Simulation summary

Formula & Symmetry & experiment & Theory & Remark & Result \\
\hline
Rh2O3(II)-type Fe$_{2}$O$_{3}$ & - & Fe2O3 (corundum, R-3c): bulk modulus = 206.6 GPa & r2SCAN+U+rVV10 & - & bulk modulus B$_{0}$ 220 GPa \\
AuSb3 & Cmmm & - & r2SCAN+rVV10 & - & interband part of Im ε(ω) at a photon energy of 3 eV 4.6; interband part of Im ε(ω) at a photon energy of 5 eV 2.6 \\
TlH$_{3}$S$_{2}$ & P$\bar{1}$ & - & r2SCAN+rVV10 & - & conduction-band effective mass 0.73 m₀ \\
WY$_{3}$O$_{7}$ & C222$_{1}$ & - & HSE06 with spin-orbit coupling where it matters, at 300 K & without spin-orbit coupling & electron density-of-states effective mass (HSE06) 0.65 m₀ \\